Calculated properties

Task: estimate the DFT-LDA result for rock-salt CsH (Fm-3m).
Answer: unit cell volume (Z = 4) 246.4 Å³ and volume per atom 30.80 Å³

Task: estimate the r2SCAN meta-GGA result for SrSm$_{2}$S$_{2}$F$_{4}$ (P$\bar{4}$m2).
Answer: unit cell volume (9 atoms) 157.3 Å³ and volume per atom 17.48 Å³

Q: What does r2SCAN meta-GGA give for Ca2ZrHfO6 (Fm-3m)?
A: The cell volume V is 548.0 Å³ and the number of formula units Z is 4.

Task: estimate the MS1 result for Mo3Co (Pm-3n).
Answer: unit cell volume 115.4 Å³ and number of formula units Z 2

Task: estimate the HSEsol result for Cs$_{2}$CrF$_{4}$ (I4/mmm) (remark: not the ground state).
Answer: unit cell volume (Z = 2) 268.4 Å³

Q: What does r2SCAN meta-GGA give for NaBiF₄ (#141)?
A: The unit cell volume (Z = 4) is 342.2 Å³.

Task: estimate the M06-SX result for Sr$_{2}$AuAs (R$\bar{3}$m).
Answer: cell volume V (hexagonal axes) 398.1 Å³ and number of atoms in the cell 12

Task: estimate the r2SCAN meta-GGA result for SnSi$_{3}$Ge$_{4}$ (Pm).
Answer: unit cell volume (8 atoms) 183.6 Å³